ScMgB4 (space group Pmma) by r2SCAN → Allen-Dynes logarithmic average frequency ωln calculated with the r2SCAN functional 58.3 meV, λ⟨ω²⟩ (r2SCAN) 1138 meV²